First-principles data

Within DFT (r2SCAN), rhombohedral TiLa2P2N6 (R-3m, No. 166) is found to have a theoretical minimum direct band gap of 1.36 eV.
CeHBr2 (P63/mmc) was studied in hybrid DFT (HSE06), where its theoretical minimum direct band gap equals 4.11 eV.
triclinic C13H15N3O8 (P-1, No. 2) was studied in r2SCAN+rVV10, where its theoretical minimum direct band gap equals 3.22 eV.
Within hybrid DFT (HSE06), Rb2SrBr4 (Pbam) is found to have a theoretical minimum direct band gap of 5.46 eV, a theoretical band gap including spin-orbit coupling of 5.33 eV and a theoretical minimum direct band gap with spin-orbit coupling of 5.33 eV.
Within hybrid DFT (HSE06), tetragonal AlIn4AgSe8 (P-42m, No. 111) is found to have a theoretical minimum direct band gap of 1.46 eV and a theoretical band gap including spin-orbit coupling of 1.35 eV.
NiCoGeO4 (P4122) was studied in hybrid DFT (HSE06), where its theoretical minimum direct band gap equals 3.53 eV.
Within DFT (r2SCAN), monoclinic TiCrAgS4 (P2, No. 3) is found to have a theoretical minimum direct band gap of 0.62 eV.
Within hybrid DFT (HSE06), orthorhombic Zn2BaSi2O7 (Cmcm, No. 63) is found to have a theoretical minimum direct band gap of 5.43 eV and a theoretical band gap including spin-orbit coupling of 5.27 eV.
Within DFT (r2SCAN), NaTlTiO3 (C2/c) is found to have a theoretical minimum direct band gap of 3.44 eV and a theoretical band gap including spin-orbit coupling of 3.10 eV.
tetragonal Ti5Te4 (I4/m, No. 87) was studied in hybrid DFT (HSE06), where its theoretical minimum direct band gap equals 0.19 eV.
monoclinic AmLi3Br6 (C2, No. 5) was studied in hybrid DFT (HSE06), where its theoretical minimum direct band gap equals 2.54 eV.
hexagonal Cu6K4O5 (P-62c, No. 190) was studied in r2SCAN+U, where its theoretical minimum direct band gap equals 1.73 eV.
Within r2SCAN+rVV10, hexagonal ordered W0.75Mo0.25Se2 (P-6m2, No. 187) is found to have a theoretical minimum direct band gap of 1.32 eV and a theoretical band gap including spin-orbit coupling of 0.97 eV.
triclinic PdHg2KBr8 (P-1, No. 2) was studied in hybrid DFT (HSE06), where its theoretical minimum direct band gap equals 1.59 eV.
hexagonal Li3FeO6 (P6322, No. 182) was studied in r2SCAN+U, where its theoretical minimum direct band gap equals 1.51 eV.
Within hybrid DFT (HSE06), monoclinic MgCu2SiTe3S (Cm, No. 8) is found to have a theoretical minimum direct band gap of 1.76 eV, a theoretical band gap including spin-orbit coupling of 1.60 eV and a theoretical minimum direct band gap with spin-orbit coupling of 1.63 eV.